Simulation summary

Compound & Symmetry & System & Theory & Remark & Result \\
\hline
MgSc$_3$O & Cmcm & - & r²SCAN & - & number of electrons in occupied 3d states per Sc atom 1.9; scandium 3d band centre (filled states only, Fermi level at zero) -1.26 eV; number of electrons in occupied 2p states per O atom 5.0; oxygen 2p band centre (filled states only, Fermi level at zero) -6.47 eV \\
Hf$_4$C$_2$SbAs & P-6m2 & - & r²SCAN & - & σ$_{abs}$/V for a small spherical nanoparticle in water at λ = 400–700 nm 18 μm²/μm³; σ$_{abs}$/V for a small spherical nanoparticle in water at λ = 700–1350 nm 5.3 μm²/μm³ \\
Fe$_4$La$_3$SrO$_{12}$ & Pm & - & r2SCAN+U & - & 4d-projected local density of states at the Fermi level per eV per strontium atom 0.004; 5d-projected local density of states at the Fermi level per eV per lanthanum atom 0.006; 4f-projected local density of states at the Fermi level per eV per lanthanum atom 0.004; 3d-projected local density of states at the Fermi level per eV per iron atom 0.17; 2p-projected local density of states at the Fermi level per eV per oxygen atom 0.14 \\
WAmBaKO$_6$ & F-43m & - & r²SCAN & - & mean atomic volume 15.2 Å³/atom \\
DyTlSe$_2$ & R-3m & Tl-site vacancy & HSE06 & 4f levels left out & acceptor ionization energy (-/0) 0.00 eV; (-/0) thermodynamic transition level below the conduction band edge 1.70 eV \\
ScCd2 & P6/mmm & - & PET-MAD-S 1.6 (machine-learned potential) & - & C$_{44}$ 25.28 GPa; VRH Poisson's ratio 0.279; longitudinal acoustic velocity (polycrystalline average) 3.988 km s⁻¹; shear sound speed (polycrystalline) 2.208 km s⁻¹; elastic Debye temperature θ$_D$ 263.9 K \\
K2Na2InAl3Bi4Sb12 & Pm & - & r2SCAN+rVV10 & - & density 5.54 g/cc; signed distance to the hull of all other phases (positive above) 14 meV per atom; cohesive energy of the solid 2.82 eV per atom \\
RhGaSn3 & C2/m & - & r²SCAN & - & intensity reflection coefficient at 450 nm 64 %; intensity reflection coefficient at 550 nm 66 %; intensity reflection coefficient at 633 nm 63 %; intensity reflection coefficient at 650 nm 63 % \\
Mg3HgTe4 & P-43m & - & HSE06 & - & calculated band gap E$_g$ 1.95 eV \\
Al$_2$CuAgO$_4$ & P-6m2 & - & r²SCAN & - & longitudinal piezoelectric e constant maximised over direction 0.02 C/m²; maximum longitudinal piezoelectric coefficient d$_{33}$* 0.1 pC/N; largest shear piezoelectric modulus d 0.1 pC/N; absolute value of the hydrostatic piezoelectric charge coefficient 0.0 pC/N; longitudinal g$_{max}$ 0.7 mV m/N; maximum thickness-mode electromechanical coupling coefficient k_t² 0.0 % \\
MoPa$_2$CoO$_8$ & I-4 & - & r2SCAN+U & - & magnetic moment on the cobalt atom 2.60 μ_B; magnetic moment on the molybdenum atom -1.08 μ_B \\
CdRb$_2$P$_2$O$_7$ & P2$_1$/c & - & r²SCAN & - & C$_{44}$ 9.3 GPa; C$_{55}$ 17.8 GPa; C$_{66}$ 13.3 GPa; C$_{15}$ -1.9 GPa; C$_{25}$ -0.9 GPa; C$_{35}$ -2.2 GPa \\
Li2MnSiO4 & Pmn21 & - & r2SCAN+U and HSE06 & signs depend on the cell's orientation & e$_{15}$ -0.28 C/m²; e$_{24}$ -0.32 C/m²; e$_{31}$ -0.52 C/m²; e$_{32}$ -0.42 C/m²; e$_{33}$ 0.95 C/m² \\
RuLaSi & P4/nmm & - & r²SCAN & - & unscreened Drude plasma energy 3.49 eV; minimum unscreened plasma energy over polarizations 3.27 eV; lowest plasmon excitation energy 8.35 eV; solar absorptance of an opaque sample 52 %; fraction of daylight transmitted by a 10-nm-thick film 27 %; bandwidth of hyperbolic dispersion 0.00 eV \\
Au$_8$Ta & I4/mmm & - & r²SCAN & - & worst-axis resistivity scaling figure of merit ρ$_0$ × λ 17.1 ×10⁻¹⁶ Ω m² \\
TiIn$_2$O$_5$ & Pnma & Mg dopant on an In site, 4c site (0.17, 0.25, 0.74), most favorable growth conditions for this defect & r2SCAN with HSE06 band edges & - & formation energy E$_f$ of the defect with charge -1 for a Fermi level at the top of the valence band 2.99 eV \\
C$_3$H$_6$AgClN$_4$ & Pnma & - & r2SCAN+rVV10 & - & G 8.5 GPa; E 22.2 GPa; Poisson's ratio ν 0.30; density 2.50 g/cc; bulk modulus (K) 17.2 GPa; elastic anisotropy (universal index) 4.1 \\
C6H6CdINO3 & P-1 & - & r2SCAN+rVV10 & - & G 6.8 GPa; E 17.9 GPa; Poisson's ratio ν 0.33; density 2.78 g/cc; bulk modulus (K) 14.6 GPa; elastic anisotropy (universal index) 4.7 \\
Ti$_2$FeGe$_2$ & P4/mbm & - & r²SCAN & doubtful & mean atomic volume 15.1 Å³/atom \\
hexagonal WMoNi2P4 & P-6m2, #187 & - & r²SCAN & - & wavelength of the reflectance dip 740 nm; reflectance R(λ$_{dip}$) 46 % \\
BeIrAcN & P4/nmm & - & r²SCAN & - & EFG asymmetry parameter η at the Ac site 0.00; EFG tensor eigenvalue V$_{zz}$ for Be -0.83 ×10²¹ V/m²; EFG asymmetry parameter η at the Be site 0.00; abs(C$_Q$) for Be 1.06 MHz; position of the highest-frequency peak in the beryllium NQR spectrum 0.530 MHz \\
AgNi$_3$Zr$_8$ & P4/mmm & - & r²SCAN & - & number of electrons in occupied 4d states per Zr atom 3.1; zirconium 4d band centre (filled states only, Fermi level at zero) -1.70 eV; number of electrons in occupied 3d states per Ni atom 8.8; nickel 3d band centre (filled states only, Fermi level at zero) -2.24 eV; number of electrons in occupied 4d states per Ag atom 9.7; silver 4d band centre (filled states only, Fermi level at zero) -5.34 eV \\
monoclinic BiBaO$_3$ & C2/m & - & r²SCAN & - & hole effective mass along the b axis 0.48 m_e; m$_h$ at 2° to [001] 0.49 m_e; hole effective mass at 2° from the normal to the bc plane 2.4 m_e \\
OsRbOCl$_4$ & C2/m & 189Os Mössbauer spectrum & r2SCAN+rVV10 & - & Os Mössbauer isomer shift with respect to the ¹⁸⁹Ir source 0.14 mm/s \\
CaLi$_2$(111) surface & Fd-3m & terminated by a half layer of Li, with Ca beneath & r²SCAN & - & γ$_{surf}$ 0.62 J m⁻² \\
33.1In$_2$O$_3$–62.1SnO$_2$–4.8Ga$_2$O$_3$ glass (mol%) & - & - & r2SCAN+rVV10 & a learned potential made the glass & average BEC of Ga 3.07 e; average BEC of In 3.33 e; average BEC of O -2.11 e; average BEC of Sn 4.07 e \\
Nb$_3$ZrO$_6$ & R-3 & - & AM05 & doubtful: it includes the strain energy of another functional's geometry & formation enthalpy -2.71 eV per atom \\
AuCuPdMg$_3$Y$_3$ & P-6 & - & r²SCAN & - & interband ε$_2$ at 0.5 eV 88; interband ε$_2$ at 0.75 eV 58; interband ε$_2$ at 1 eV 31; interband ε$_2$ at 1.25 eV 22; interband ε$_2$ at 1.5 eV 18; interband ε$_2$ at 2 eV 16 \\
cubic GaAs(100) covered by P-AuBr(001), fit 2 & - & - & r2SCAN+rVV10 & - & work per unit area to separate the interface into two free surfaces 0.320 J m⁻²; shortest interfacial contact distance 3.19 Å; interfacial dipole -0.545 eV \\
Cs$_4$BrCl$_3$ & Cmmm & - & r2SCAN+rVV10 & - & formation enthalpy -2.23 eV per atom \\
C8H5NiS3Se2 & P21 & - & HSE06 & - & calculated band gap E$_g$ 1.42 eV \\
MgB$_9$N & R-3m & calculated at 600 K & r²SCAN & - & frequency ω at which the normalized cumulative κ$_L$ reaches 50% 295 1/cm; frequency ω at which the normalized cumulative κ$_L$ reaches 90% 685 1/cm \\